Computed values

## As4CuPdSr2 in Amm2
r2SCAN results
Cu–As nearest-neighbor distance: 2.44 Å
Pd–As nearest-neighbor distance: 2.52 Å
Sr–As nearest-neighbor distance: 3.23 Å

## C22H42Cl4N4Pd in C2/m
r2SCAN+rVV10 results
H–C nearest-neighbor distance: 1.07 Å
N–C nearest-neighbor distance: 1.33 Å
Pd–Cl nearest-neighbor distance: 2.32 Å

## GdO8RbW2 in C2/c
r2SCAN results
W–O nearest-neighbor distance: 1.78 Å
Gd–O nearest-neighbor distance: 2.32 Å
Rb–O nearest-neighbor distance: 2.88 Å

## Cs2Rb4BiSb in P-6m2
r2SCAN+rVV10 results
shortest Rb–Rb bond length: 3.66 Å
Rb–Sb nearest-neighbor distance: 3.67 Å
Rb–Bi nearest-neighbor distance: 3.72 Å
Cs–Bi nearest-neighbor distance: 3.79 Å
Cs–Sb nearest-neighbor distance: 3.79 Å

## TaRuRhIn in F-43m
r2SCAN results
Ru–In nearest-neighbor distance: 2.75 Å
Ta–Rh nearest-neighbor distance: 2.75 Å
Ta–Ru nearest-neighbor distance: 2.75 Å

## Pd2YZn2 in P2_1/m
r2SCAN results
Pd–Zn nearest-neighbor distance: 2.51 Å
Y–Pd nearest-neighbor distance: 2.93 Å

## C10H12N8O4 in C2/c
r2SCAN+rVV10 results
H–N nearest-neighbor distance: 1.01 Å
C–N nearest-neighbor distance: 1.16 Å
C–O nearest-neighbor distance: 1.24 Å
shortest C–C bond length: 1.41 Å

## Cr2Mn3NbO24P6 in P1
r2SCAN+U results
P–O nearest-neighbor distance: 1.48 Å
Mn–O nearest-neighbor distance: 1.88 Å
Nb–O nearest-neighbor distance: 1.88 Å
Cr–O nearest-neighbor distance: 1.98 Å